According to DFT-r2SCAN, VWTaC₃ (No. 156) has a unit cell volume of 61.03 Å³ and a number of atoms in the cell of 6. According to DFT-r2SCAN, Pb₇CdTe₈ (No. 47) has a cell volume of 544.6 Å³, a number of formula units Z of 1 and a volume per atom of 34.04 Å³. At the DFT-PBE level, NbNiGe₂Si₂ (No. 22) shows a volume of the unit cell of 358.4 Å³, a number of formula units Z of 4 and a volume per atom of 14.93 Å³. At the PET-MAD-S 1.6+D3(BJ) (machine-learned potential) level, Cs3RbCd2Sn2Te8 (P222) shows a conventional cell volume of 608.8 Å³ and a number of formula units Z of 1.